Simulation summary

Compound & Space group & Method & Remark & Result \\
\hline
monoclinic C$_2$H$_{12}$Br$_4$HgN$_2$O & P2$_1$/m & r2SCAN+rVV10 & - & energy above the convex hull 71 meV/atom; cohesive energy 3.35 eV/atom; ρ 3.53 g/cc; SOC-corrected formation energy -0.507 eV/atom \\
monoclinic Ag$_3$BrCl$_2$ & Cc & r2SCAN+rVV10 & - & energy above the convex hull 29 meV/atom; cohesive energy 2.83 eV/atom; ρ 5.73 g/cc \\
monoclinic C$_{12}$H$_{11}$CdN$_9$O$_3$ & C2 & r2SCAN+rVV10 & - & energy above the convex hull 258 meV/atom; cohesive energy 4.88 eV/atom; ρ 1.85 g/cc \\
ZnCo3(P2O7)2 & P21/c & r2SCAN+U & - & energy above the convex hull 51 meV/atom; ρ 4.18 g/cc \\
monoclinic NaCuZrSe$_2$S & C2/m & r2SCAN meta-GGA & - & energy above the convex hull 7 meV/atom; cohesive energy 4.41 eV/atom; ρ 4.78 g/cc \\
orthorhombic Ba$_2$InAsSe$_5$ & Cmc2$_1$ & r2SCAN+rVV10 & - & energy above the convex hull 36 meV/atom; cohesive energy 3.96 eV/atom; ρ 5.49 g/cc \\
monoclinic BaSrCa$_2$Te$_4$ & P2/m & r2SCAN+rVV10 & - & energy above the convex hull 22 meV/atom; cohesive energy 4.31 eV/atom; ρ 4.71 g/cc; SOC-corrected formation energy -1.971 eV/atom \\
orthorhombic NdEuCuS$_3$ & Pnma & r2SCAN meta-GGA & 4f levels left out & energy above the convex hull 0.0 meV/atom; ρ 5.93 g/cc; total magnetic moment without the Nd 4f contribution 0.00 μB per formula unit \\
Rb2LiSbS4 & Fddd & r2SCAN+rVV10 & - & energy above the convex hull 49 meV/atom; cohesive energy 3.30 eV/atom; ρ 3.02 g/cc; SOC-corrected formation energy -1.002 eV/atom \\
orthorhombic BaCaMnTe$_3$ & Pnma & r2SCAN+rVV10 & - & energy above the convex hull 71 meV/atom; cohesive energy 4.04 eV/atom; ρ 5.11 g/cc; SOC-corrected formation energy -1.466 eV/atom \\
orthorhombic Bi$_2$O$_2$S & Pnnm & r2SCAN meta-GGA & - & energy above the convex hull 0.0 meV/atom; cohesive energy 3.68 eV/atom; ρ 8.87 g/cc; SOC-corrected formation energy -0.865 eV/atom \\
monoclinic HgRuBr$_2$F$_4$ & C2/m & r2SCAN+rVV10 & - & energy above the convex hull 4 meV/atom; cohesive energy 3.16 eV/atom; ρ 6.32 g/cc; SOC-corrected formation energy -1.413 eV/atom \\
hexagonal Cs$_3$W$_2$Cl$_9$ & P6$_3$/mmc & r2SCAN+U+rVV10 & - & energy above the convex hull 0.0 meV/atom; ρ 4.44 g/cc \\
monoclinic Ba$_2$SrPuO$_6$ & P2$_1$/c & r2SCAN+U & - & energy above the convex hull 0.0 meV/atom; ρ 6.80 g/cc \\
monoclinic Sr$_6$La$_3$Cu$_3$Ti$_3$O$_{20}$ & Cm & r2SCAN meta-GGA & - & energy above the convex hull 15 meV/atom; cohesive energy 5.94 eV/atom; ρ 5.81 g/cc \\
monoclinic Rb$_2$ErPuTe$_4$ & P2/m & r2SCAN+rVV10 & 4f levels left out & energy above the convex hull 1 meV/atom; ρ 6.08 g/cc; total magnetic moment without the 4f contribution 0.00 μB per formula unit \\
CaYAgTe3 & Cmcm & r2SCAN+rVV10 & - & energy above the convex hull 27 meV/atom; cohesive energy 4.21 eV/atom; ρ 5.86 g/cc; SOC-corrected formation energy -1.329 eV/atom \\
C20H15N2OP & P-1 & r2SCAN+rVV10 & - & energy above the convex hull 221 meV/atom; cohesive energy 5.29 eV/atom; ρ 1.37 g/cc \\
triclinic ordered GeSe$_{0.75}$S$_{0.25}$ & P-1 & r2SCAN+rVV10 & - & energy above the convex hull 31 meV/atom; cohesive energy 3.65 eV/atom; ρ 5.04 g/cc \\
SiH2Br2 & Fdd2 & r2SCAN+rVV10 & - & energy above the convex hull 13 meV/atom; cohesive energy 2.95 eV/atom; ρ 2.76 g/cc \\
monoclinic Na$_3$Sc$_2$TiS$_6$ & C2/m & r2SCAN meta-GGA & - & energy above the convex hull 13 meV/atom; cohesive energy 4.67 eV/atom; ρ 2.81 g/cc \\
BaV3O8 & P-1 & r2SCAN+U & - & energy above the convex hull 54 meV/atom; ρ 4.34 g/cc \\
orthorhombic YScCr$_2$O$_8$ & F222 & r2SCAN+U & - & energy above the convex hull 64 meV/atom; ρ 4.09 g/cc \\
rhombohedral FeScF$_6$ & R-3 & r2SCAN+U & - & energy above the convex hull 8 meV/atom; ρ 3.18 g/cc \\